Simulation summary

cadmium ferrite (CdFe2O4) by PBE+U -> volume of the conventional unit cell 689.4 Å³, number of atoms in the cell 56, volume per atom 12.31 Å³
CsCaCo4As4 in P4/mmm by DFT (r2SCAN) -> volume of the conventional unit cell (10 atoms) 195.1 Å³
MgLa2ZrO6 in R-3 by DFT (LDA) -> volume of the conventional unit cell (hexagonal axes) 382.5 Å³, number of atoms in the cell 30, volume per atom 12.75 Å³
PbIn2Te4 in P-3m1 by r2SCAN+rVV10 -> volume of the conventional unit cell 259.2 Å³, number of atoms in the cell 7, volume per atom 37.03 Å³
Rb2CdZnH2Te2 in P2_1/m by r2SCAN+rVV10 -> volume of the conventional unit cell 494.1 Å³, number of formula units Z 2
Zn2PI in P3m1 by PET-OMAD-S (machine-learned potential) -> volume of the conventional unit cell 100.2 Å³, number of atoms in the cell 4, volume per atom 25.04 Å³
Hf3PtSi4 in Pm by DFT (PBEsol) -> volume of the conventional unit cell (8 atoms) 131.3 Å³
MoCoSi in Pnma by PET-OMat-S (machine-learned potential) -> volume of the conventional unit cell (Z = 4) 151.3 Å³
Tl2InWO3F3 in R3 by DFT (r2SCAN) -> volume of the conventional unit cell (hexagonal axes) 567.8 Å³, number of atoms in the cell 30
O3-NaRhO2 by DFT (PBE) -> volume of the conventional unit cell (hexagonal axes, Z = 3) 134.6 Å³
Pb3SnS4 in C2/m by optPBE-vdW -> volume of the conventional unit cell (Z = 2) 431.3 Å³
Ta2V2GaAl in Cmcm by DFT (r2SCAN) -> volume of the conventional unit cell 365.3 Å³, number of formula units Z 4
Ni6IrCo in P4/mmm by MACE-MPA-0 (machine-learned potential) -> volume of the conventional unit cell 91.86 Å³, number of formula units Z 1
isoferroplatinum (Pt3Fe) by SCAN (remark: not the ground state) -> volume of the conventional unit cell (Z = 1) 56.76 Å³
MgZn7Se8 in F-43m by r2SCAN+rVV10 -> volume of the conventional unit cell 1464 Å³, number of formula units Z 4
ScGaHfO5 in Pnma by r2SCAN+rVV10 -> volume of the conventional unit cell (Z = 4) 356.2 Å³